Computed values

monoclinic Ga₂K₂S₂SeTe [Pm] / DFT-PBEsol (remark: doubtful) / hole mass (harmonic mean over directions): 0.793 m_e